Computed values

At the PBE level, K₂PtAs₂ in Cmcm shows an atomic volume of 28.6 Å³ per atom.

At the r2SCAN level, Pb₃I₂Cl₄ in P3̄m1 shows an ε∞ of 4.70.

At the r2SCAN+rVV10 level, AcNbO₄ in I4₁/a shows a mean refractive index change per unit pressure of 5.34 10⁻³ per GPa, a max. stress optical coefficient (SOC) of 23.7 per TPa, a maximum M2 (longitudinal acoustic mode) of 3.26 10⁻¹⁵ s³/kg and a max. Brillouin FOM (n⁷p²/ρv) of 140.8 10⁻⁹ m² s/kg.

According to r2SCAN+rVV10, CsSnBr2Cl in Pnma has a ρ_calc of 4.07 g/cm3, an energy relative to competing phases of 8 meV per atom and a crystal binding energy relative to isolated atoms of 3.15 eV atom⁻¹.

At the r2SCAN+rVV10 level, Ni₈PbBi in Cm (remark: the magnetic order is undecided) shows a maximum local moment m_max of 0.78 Bohr magnetons, a μ0M of 0.36 T, a magnitude of the spin polarisation P at the Fermi energy of 58 % and an energy advantage of parallel spin alignment over the best alternative arrangement of 0.0 meV per magnetic atom.

At the r2SCAN+rVV10 level, Hg₂UO₄ in R3̄m shows a bulk elastic modulus of 106 GPa.

At the rSCAN level, a neutral aluminum-on-iron antisite defect in Fe₂AlB₂ MAB phase (25-atom host supercell, chemical potentials taken from the elemental phases) (remark: doubtful: it includes the strain energy of another functional's geometry) shows an E_form of 2.03 eV.

At the r2SCAN level, ScPtAl in P6₃/mmc shows a ρ_calc of 8.64 g/cm3, an energy relative to competing phases of 71 meV per atom, a crystal binding energy relative to isolated atoms of 5.59 eV atom⁻¹ and a density of states at the Fermi level of 0.39 per eV per atom.

At the r2SCAN+rVV10 level, CaSbIO₇ in Imma shows an atomic volume of 13.8 Å³ per atom.

At the rev-vdW-DF2 level, Hg₃SiF₆ in C2/m shows a ρ_calc of 7.44 g/cm3 and an energy relative to competing phases of -57 meV per atom.

According to r2SCAN+rVV10, RuBi4Br2 in C2/m has a ρ_calc of 8.28 g/cm3, an energy relative to competing phases of -19 meV per atom and a crystal binding energy relative to isolated atoms of 3.16 eV atom⁻¹.

According to r2SCAN+U, Ba3Mn5O8 in P-4 has an atomic volume of 16.5 Å³ per atom.

At the HSE06 level, Ba₂MnTeO₆ in Fm3̄m shows a calculated direct gap Eg^dir of 2.56 eV, a ρ_calc of 6.62 g/cm3 and an energy relative to competing phases of -42 meV per atom.

According to r2SCAN+U, SrFeF₄ in I4/mcm has a magnetic moment per atom of 0.00 Bohr magnetons per atom.

At the r2SCAN+rVV10 level, KSnSeCl in Pmn2₁ shows an electron effective mass of 0.25 m₀.

According to r2SCAN+rVV10, Na₃(CN₂)(N₃) in P1̄ has an atomic volume of 14.0 Å³ per atom.